GdRh4Cd [F-43m] / r2SCAN / real part of the dielectric constant at a wavelength of 633 nm -11 / dielectric loss factor ε″ at 633 nm wavelength 24
La2Pt3Al4Si [P-4m2] / r2SCAN / real part of the dielectric constant at a wavelength of 633 nm -2.7 / dielectric loss factor ε″ at 633 nm wavelength 17
Ca2MgZn7 [P-4m2] / r2SCAN / real part of the dielectric constant at a wavelength of 633 nm -17 / dielectric loss factor ε″ at 633 nm wavelength 8.7
Zr4AgAuC2 [Amm2] / r2SCAN / real part of the dielectric constant at a wavelength of 633 nm 1.7 / dielectric loss factor ε″ at 633 nm wavelength 19
AgAsSe2 [P4mm] / r2SCAN / real part of the dielectric constant at a wavelength of 633 nm -9.4 / dielectric loss factor ε″ at 633 nm wavelength 12
CaYCuAg [F-43m] / r2SCAN / real part of the dielectric constant at a wavelength of 633 nm -1.6 / dielectric loss factor ε″ at 633 nm wavelength 5.8
Mg4NiCu [P4/mcc] / r2SCAN / real part of the dielectric constant at a wavelength of 633 nm -14 / dielectric loss factor ε″ at 633 nm wavelength 16
CrUS3 [Pnma] / r2SCAN / real part of the dielectric constant at a wavelength of 633 nm 7.0 / dielectric loss factor ε″ at 633 nm wavelength 4.4